Task: estimate the GFN1-xTB (tight binding) result for Ga2Al2BAs5 (space group R3m).
Answer: lowest zone-center optical phonon frequency (negative if imaginary) 34.31 cm-1

Task: estimate the HSE06 result for strontium scandate (space group Pnma).
Answer: calculated E_g (direct) 5.15 eV

Q: What does r2SCAN give for the (001) facet of CaPtGa (space group Pnma) (outermost layer Ca, subsurface Pt)?
A: The shift of the outer Ca atoms toward the vacuum, relative to the slab midplane is 0.00 Å.

Q: What does r2SCAN with HSE06 band edges give for 4H-SiC(000-1) contacted by V3B2 (remark: this method failed its lab check)?
A: The n-SBH is 1.58 eV and the p-SBH is 1.56 eV.

Task: estimate the r2SCAN result for Ru2IrGa4 (space group I4/mmm).
Answer: N(E_F) with SOC 0.21 per eV per atom

Q: What does r2SCAN give for LaLuO2 (space group R-3m)?
A: The nearest-neighbour bond length d(Lu–O) is 2.26 Å and the nearest-neighbour bond length d(La–O) is 2.72 Å.

Q: What does MACE-MPA-0 (machine-learned potential) give for neutral ruthenium on the copper site in Ru2NiCu (space group P4/mmm) (pure-element reservoirs, 36-atom supercell)?
A: The E_f is -0.4 eV.

Task: estimate the r2SCAN result for VNi (space group Pmma).
Answer: imaginary dielectric function ε_2 (interband only) at 3 eV 26 and imaginary dielectric function ε_2 (interband only) at 5 eV 10

Q: What does r2SCAN give for BaEu2V2O8 (space group R-3m)?
A: The electron band mass is 2.50 m0.

Task: estimate the r2SCAN result for RbK2AgO2 (space group Pnnm).
Answer: Pugh ratio (K/G) 2.15, longitudinal wave velocity 3.30 km s⁻¹, shear wave velocity 1.77 km s⁻¹, average elastic wave velocity v_m 1.97 km s⁻¹, Debye characteristic temperature 206 K and κ_min 0.47 W m-1 K-1

Task: estimate the r2SCAN result for Sc2TiO5 (space group Cmc2_1) (for T = 300 K).
Answer: 50% thermal conductivity accumulation frequency 79 cm-1 and 90% thermal conductivity accumulation frequency 249 cm-1

Task: estimate the r2SCAN result for SrMoSiO6 (space group C2/m).
Answer: D_calc 4.13 g/cc, decomposition energy (negative if stable) 159 meV per atom and cohesive energy of the solid 5.93 eV/atom

Q: What does r2SCAN+rVV10 give for Cs2LiAlAsP (space group Pbam)?
A: The D_calc is 4.08 g/cc and the cohesive energy of the solid is 3.05 eV/atom.

Q: What does r2SCAN give for TiAgB (space group R3m)?
A: The average net Bader charge per Ti atom is 1.34 e, the average net Bader charge per Ag atom is -0.43 e and the average net Bader charge per B atom is -0.92 e.

Q: What does r2SCAN+SOC give for the (10-10) facet of Mg3PtAl3Ge2 (space group P-62m) (17.5 Å thick film)?
A: The surface energy per unit area is 1.0 J m-2.

Q: What does HSE06 give for K2AgCuF6 (space group Fm-3m)?
A: The calculated E_g (direct) is 1.22 eV.